Simulation summary

When Ti3CoZn2 (P4/mmm) is calculated with r²SCAN, the unscreened Drude ħω_p is 2.51 eV, the smallest eigenvalue of the unscreened plasma frequency tensor is 2.17 eV, the position of the lowest plasmon resonance is 15.05 eV, the solar-weighted absorptance of an optically thick sample is 47 %, the VLT (10 nm film) is 22 % and the width of the energy range where the principal components of Re ε differ in sign is 0.00 eV.
When the La-Cu-Zn compound LaCu$_{5}$Zn$_{7}$ (Imm2, #44) is calculated with r²SCAN, the unscreened Drude ħω_p is 4.58 eV, the smallest eigenvalue of the unscreened plasma frequency tensor is 4.24 eV, the position of the lowest plasmon resonance is 12.66 eV, the plasmonic quality factor −ε$_{1}$/ε$_{2}$ at 633 nm is 0.55, the solar-weighted absorptance of an optically thick sample is 28 % and the VLT (10 nm film) is 24 %.
When BaMg2Si2 (P4/nmm) is calculated with r²SCAN, the unscreened Drude ħω_p is 3.13 eV, the smallest eigenvalue of the unscreened plasma frequency tensor is 0.70 eV, the position of the lowest plasmon resonance is 12.05 eV, the solar-weighted absorptance of an optically thick sample is 55 %, the VLT (10 nm film) is 26 % and the width of the energy range where the principal components of Re ε differ in sign is 0.19 eV.
When TbRhIn5 (P4/mmm) is calculated with r²SCAN, the unscreened Drude ħω_p is 4.92 eV, the smallest eigenvalue of the unscreened plasma frequency tensor is 4.17 eV, the position of the lowest plasmon resonance is 12.38 eV, the plasmonic quality factor −ε$_{1}$/ε$_{2}$ at 633 nm is 0.02, the solar-weighted absorptance of an optically thick sample is 39 % and the VLT (10 nm film) is 18 %.
When the Cu-Ag-Zn compound CuAg$_{6}$Zn$_{5}$ (Immm, #71) is calculated with r²SCAN, the unscreened Drude ħω_p is 8.80 eV, the smallest eigenvalue of the unscreened plasma frequency tensor is 8.40 eV, the plasmonic quality factor −ε$_{1}$/ε$_{2}$ at 633 nm is 3.2, the solar-weighted absorptance of an optically thick sample is 15 %, the VLT (10 nm film) is 41 % and the width of the energy range where the principal components of Re ε differ in sign is 0.00 eV.
We ran r²SCAN on LuRuB2 (Pnma) and found that its unscreened Drude ħω_p is 2.19 eV, its smallest eigenvalue of the unscreened plasma frequency tensor is 2.12 eV, its position of the lowest plasmon resonance is 20.79 eV, its solar-weighted absorptance of an optically thick sample is 50 %, its VLT (10 nm film) is 23 % and its width of the energy range where the principal components of Re ε differ in sign is 0.00 eV.
When Sr3Pd2Zn4 (C2/m) is calculated with r²SCAN, the unscreened Drude ħω_p is 4.64 eV, the smallest eigenvalue of the unscreened plasma frequency tensor is 3.64 eV, the position of the lowest plasmon resonance is 6.57 eV, the plasmonic quality factor −ε$_{1}$/ε$_{2}$ at 633 nm is 1.0, the solar-weighted absorptance of an optically thick sample is 32 % and the VLT (10 nm film) is 44 %.
When the Mn-Fe-Ir-Ga compound MnFeIrGa (F-43m, #216) is calculated with r²SCAN, the unscreened Drude ħω_p is 3.61 eV, the position of the lowest plasmon resonance is 17.14 eV, the solar-weighted absorptance of an optically thick sample is 44 %, the VLT (10 nm film) is 22 % and the mean ε2 over 800–2500 nm (interband only, no Drude term) is 34.
When Y4Sb2AsS (P2/m) is calculated with r²SCAN+rVV10, the unscreened Drude ħω_p is 3.64 eV, the smallest eigenvalue of the unscreened plasma frequency tensor is 3.53 eV, the position of the lowest plasmon resonance is 0.95 eV, the photon-energy span of the clear window above the plasmon is 0.00 eV, the solar-weighted absorptance of an optically thick sample is 63 % and the VLT (10 nm film) is 43 %.
We ran r²SCAN+rVV10 on the strontium tin phosphide SrSnP (P4/nmm, #129) and found that its unscreened Drude ħω_p is 4.15 eV, its smallest eigenvalue of the unscreened plasma frequency tensor is 1.83 eV, its position of the lowest plasmon resonance is 12.67 eV, its solar-weighted absorptance of an optically thick sample is 55 %, its VLT (10 nm film) is 42 % and its width of the energy range where the principal components of Re ε differ in sign is 0.57 eV.
When the Mg-Au-Zn compound MgAuZn (I4mm, #107) is calculated with r²SCAN, the unscreened Drude ħω_p is 7.73 eV, the smallest eigenvalue of the unscreened plasma frequency tensor is 7.56 eV, the position of the lowest plasmon resonance is 11.15 eV, the plasmonic quality factor −ε$_{1}$/ε$_{2}$ at 633 nm is 0.63, the solar-weighted absorptance of an optically thick sample is 28 % and the VLT (10 nm film) is 24 %.
When La$_{6}$As$_{3}$P$_{2}$O (C2/m, #12) is calculated with r²SCAN+rVV10, the unscreened Drude ħω_p is 2.82 eV, the smallest eigenvalue of the unscreened plasma frequency tensor is 2.65 eV, the position of the lowest plasmon resonance is 0.84 eV, the photon-energy span of the clear window above the plasmon is 0.26 eV, the solar-weighted absorptance of an optically thick sample is 67 % and the VLT (10 nm film) is 49 %.